DFT results

Crystal; Symmetry; System; Theory; Result
MnNi7; Fm-3m, No. 225; -1.5% biaxial strain in the (001) plane; LDA; "density of states within about 0.2 eV of the Fermi level 1.454 states/eV per atom; spin polarisation near the Fermi level -44.19 %; largest spin moment on one atom 2.990 μB"
Cr2ZnC; R-3m; -; vdW-DF; "density of states within about 0.2 eV of the Fermi level 1.071 states/eV per atom; mean Fermi velocity 2.235 10⁵ m/s"